Computed values

| Formula | Symmetry | System | Theory | Remark | Result |
|---|---|---|---|---|---|
| monoclinic LiTiP2O7 | #4 | - | r2SCAN+U | - | slope of Eg versus pressure -8.2 meV/GPa; calculated ∂Eg/∂(ln V) 0.49 eV; calculated V(∂Eg^dir/∂V) 0.43 eV; volume scaling exponent of the magnetic moment 0.07; incompressibility K 59.7 GPa |
| monoclinic Sc6SbP3S2 | #12 | - | r2SCAN | metallic, and in good metals electrons carry most of the heat | K/μ 1.48; longitudinal wave velocity 6.79 km s⁻¹; shear wave velocity 4.05 km s⁻¹; average speed of sound 4.48 km s⁻¹; Debye temp. 495 K; glass limit of κ_lat 1.1 W/m·K |
| 2H-WS2 | - | vacancy–Cl defect pair (V(W)–Cl(S)) | HSE06 | v_W(-3) may not be converged | pairing energy (n-type limit, EF = Ec, positive if bound) 2.52 eV |
| monoclinic Ba2Ag(BO3)2 | #12 | - | r2SCAN | - | Ag rms displacement from equilibrium along a, ⟨u_a²⟩^(1/2), at 298 K 0.108 angstrom; RMS atomic displacement (Ag, b axis, 298 K) 0.074 angstrom; 298 K rms displacement ⟨u_c²⟩^(1/2) of silver atoms 0.087 angstrom; Ba rms displacement from equilibrium along a, ⟨u_a²⟩^(1/2), at 298 K 0.105 angstrom; RMS atomic displacement (Ba, b axis, 298 K) 0.091 angstrom; 298 K rms displacement ⟨u_c²⟩^(1/2) of barium atoms 0.097 angstrom |
| NiPd4Al5 | P4/mmm | - | r2SCAN | - | basal-plane ρe-ph at 300 K 7.418 μΩ cm; c-axis resistivity due to electron-phonon scattering at 300 K 9.323 μΩ cm; λe-ph 0.406; mean free path le of conduction electrons at 300 K 14.22 nm |
| monoclinic SrGaSbO5 | #15 | - | r2SCAN | elastically unstable | second-order elastic constant C44 11.7 GPa; second-order elastic constant C55 85.1 GPa; second-order elastic constant C66 47.3 GPa; second-order elastic constant C15 58.9 GPa; second-order elastic constant C25 12.4 GPa; second-order elastic constant C35 -10.3 GPa |
| tetragonal Rb4SiTe4 | #137 | - | r2SCAN+rVV10 | - | electron DOS mass mde 1.5 m0; conduction-band effective DOS at 300 K 4.6e+19 cm^-3; CB1–CB2 separation 0.00 eV; effective mass (holes) 5.4 m0; mh* (DOS) 11 m0; Nv at 300 K 9.2e+20 cm^-3 |
| cubic intermetallic CrMnIrGa | #216 | - | r2SCAN | - | net spin moment 0.3 μB per atom |